Calculated properties

Task: estimate the DFT-PBEsol result for tetragonal BeZnCd2S4 (P-42m) (remark: doubtful: the cell and its end members may not have kept one structure).
Answer: ΔE_mix vs. P-43m BeCd3S4 and P-43m BeZn3S4 13.29 meV atom⁻¹